DFT results

1. In2Si2O7 [C2/m]: SevenNet-l3i5 (machine-learned potential) cell volume (22 atoms) 273.1 Å³, volume per atom 12.41 Å³
2. tetragonal Fe₃Cr₃O₈ [P-42m, no. 111]: r²SCAN+U cell volume (Z = 4) 597.5 Å³, volume per atom 10.67 Å³
3. monoclinic YSc₅N₆ [P2/m, no. 10]: PET-MAD-S 1.6+D3(BJ) (machine-learned potential) cell volume (12 atoms) 140.2 Å³
4. GaRuO3 [P21/c]: r²SCAN cell volume 797.6 Å³, number of formula units Z 16
5. tetragonal AlIn [P4/mmm, no. 123]: GGA-PBEsol cell volume 42.34 Å³, number of formula units Z 1
6. TiMnCo6 [P4/mmm]: MACE-MPA-0 (machine-learned potential) cell volume (Z = 1) 92.08 Å³, volume per atom 11.51 Å³
7. hexagonal YAuO₂ [P6₃/mmc, no. 194]: LDA+U cell volume 125.6 Å³, number of formula units Z 2
8. PrMnCo4 [Cmmm]: r²SCAN cell volume 183.6 Å³, number of formula units Z 2, volume per atom 15.30 Å³
9. cubic PbTiO3 [Pm-3m]: LDA cell volume (5 atoms) 58.82 Å³
10. tetragonal Nb₅W₄ [I4/mmm, no. 139]: SevenNet-l3i5 (machine-learned potential) cell volume 310.9 Å³, number of atoms in the cell 18
11. monoclinic Ta₈Zr₃Nb [C2/m, no. 12]: HSE cell volume (Z = 2) 463.6 Å³
12. Mg2Sc2Hf [I4/mmm]: PET-MAD-S 1.6 (machine-learned potential) cell volume (10 atoms) 234.4 Å³
13. Ho2Pt [Pnma]: r²SCAN cell volume (12 atoms) 291.0 Å³
14. Rb2TeF6 [Fm-3m]: GGA-PBEsol cell volume 678.2 Å³, number of formula units Z 4
15. rhombohedral Sr₂AuP [R-3m, no. 166]: MACE-MPA-0 (machine-learned potential) cell volume (hexagonal axes, 12 atoms) 380.6 Å³, volume per atom 31.72 Å³
16. DyNbO4 [P2/c]: GGA-PBEsol cell volume (Z = 2) 145.0 Å³, volume per atom 12.08 Å³
17. PaSiO4 [I41/amd]: r²SCAN cell volume (24 atoms) 313.9 Å³, volume per atom 13.08 Å³
18. Hf2Zr2O [P4/mmm]: BEEF-vdW cell volume (5 atoms) 93.49 Å³
19. BaAu2PbTe4 [I222]: HSE cell volume 579.0 Å³, number of atoms in the cell 16, volume per atom 36.19 Å³
20. tetragonal MgTaNbO₆ [P-42₁m, no. 113]: GGA-PBEsol cell volume (18 atoms) 204.8 Å³
21. trigonal Sc₃Ru₂Rh [P-3m1, no. 164]: GGA-PBEsol cell volume (Z = 1) 95.77 Å³
22. tetragonal TaIrAuAl [P4/nmm, no. 129]: r²SCAN cell volume (8 atoms) 127.3 Å³
23. Na2CuSbO4 [P-6m2]: revPBE cell volume 120.3 Å³, number of formula units Z 1, volume per atom 15.04 Å³
24. orthorhombic TiMo₂RuN₂ [Imm2, no. 44]: GGA-PBEsol cell volume (12 atoms) 138.5 Å³
25. polar orthorhombic zirconia: GGA-PBE cell volume (Z = 4) 139.3 Å³
26. hexagonal Mo₃Ge [P6₃/mmc, no. 194]: MACE-MPA-0 (machine-learned potential) cell volume 119.4 Å³, number of atoms in the cell 8
27. hexagonal Hf₅Al₃N [P6₃/mcm, no. 193]: r²SCAN cell volume 317.3 Å³, number of formula units Z 2
28. trigonal In₄GaB₃Sb₈ [P3m1, no. 156]: LDA cell volume (Z = 1) 424.8 Å³
29. cubic PdNi₃ [Fm-3m, no. 225]: GGA-PBE cell volume (16 atoms) 195.4 Å³
30. tetragonal Hf₂Ni₂GaAs [I-42d, no. 122]: r²SCAN cell volume 395.3 Å³, number of formula units Z 4
31. tetragonal vanadium pentoxide (V₂O₅) [I4/mmm, no. 139]: GGA-PBE cell volume (14 atoms) 216.9 Å³
32. orthorhombic Ca₂Ni₆Cu₃Ag [Imm2, no. 44]: GGA-PBEsol cell volume 338.5 Å³, number of formula units Z 2, volume per atom 14.10 Å³